DFT results

[r²SCAN+rVV10] amorphous SiCaON (36.6 at.% Si, 2.8 at.% Ca, 29.7 at.% O and 30.9 at.% N) (remark: a learned potential made the glass; this method failed its lab check; its conductivities tend to be low): harmonic (Allen-Feldman) thermal conductivity at 100 K = 0.434 W/(m K), harmonic (Allen-Feldman) thermal conductivity at 150 K = 0.662 W/(m K), harmonic (Allen-Feldman) thermal conductivity at 200 K = 0.832 W/(m K), harmonic (Allen-Feldman) thermal conductivity at 250 K = 0.959 W/(m K), harmonic (Allen-Feldman) thermal conductivity at 400 K = 1.19 W/(m K), harmonic (Allen-Feldman) thermal conductivity at 500 K = 1.27 W/(m K)
[r²SCAN+rVV10] amorphous Sn10Te90 (remark: a learned potential made the glass; this method failed its lab check; its conductivities tend to be low): harmonic (Allen-Feldman) thermal conductivity at 100 K = 0.141 W/(m K), harmonic (Allen-Feldman) thermal conductivity at 150 K = 0.145 W/(m K), harmonic (Allen-Feldman) thermal conductivity at 200 K = 0.147 W/(m K), harmonic (Allen-Feldman) thermal conductivity at 250 K = 0.148 W/(m K), harmonic (Allen-Feldman) thermal conductivity at 400 K = 0.149 W/(m K), harmonic (Allen-Feldman) thermal conductivity at 500 K = 0.149 W/(m K)